DFT results

We ran MACE-MPA-0 (machine-learned potential) on Ta3V3CrGa (R3) and found that its cell volume V (hexagonal axes) is 362.9 Å³ and its number of atoms in the cell is 24.